Calculated properties

Crystal, Symmetry, Theory, Cell volume V (Z = 4) [Å³]
K2CaCdBiSb, "I2_12_12_1, No. 24", DFT (LDA), 787.4